Computed values

According to DFT (PBEsol), Al3Co2Ta (space group P4/mmm) has a conventional cell volume of 77.47 Å³ and a number of formula units Z of 1.

According to r2SCAN meta-GGA, DyHg (space group Pm-3m) has a unit cell volume (2 atoms) of 50.20 Å³.

According to DFT-LDA, BaZnGe (space group Cmcm) has a volume of the unit cell of 310.4 Å³, a number of formula units Z of 4 and a volume per atom of 25.87 Å³.

According to MACE-MPA-0 (machine-learned potential), Cu3Pt5 (space group R-3m) has a volume of the conventional unit cell (hexagonal axes, Z = 3) of 345.2 Å³ and a volume per atom of 14.38 Å³.

At the DFT-LDA level, In2SeTe (space group R3m) shows a unit cell volume (hexagonal axes) of 369.6 Å³ and a number of formula units Z of 3.

According to r2SCAN+rVV10, Rb2Se4SrZr (space group P2/m) has a cell volume (Z = 1) of 244.6 Å³.

According to PET-OMat-S (machine-learned potential), FeMnPt4Ni4 (space group P4mm) (remark: not the ground state) has a unit-cell volume (Z = 1) of 129.0 Å³.

At the MACE-MPA-0 (machine-learned potential) level, Co2GaGe (space group Fm-3m) shows a unit cell volume (Z = 4) of 190.7 Å³.